DFT results

Compound, Space group, Theory, Result
intermetallic Ru2IrNi, "Pmm2, no. 25", r2SCAN, volume of the conventional unit cell 52.05 Å³; number of atoms in the cell 4; volume per atom 13.01 Å³
calcium vanadium oxide (Ca2V2O7), "C2/m, no. 12", r2SCAN, unit-cell volume 325.9 Å³; number of atoms in the cell 22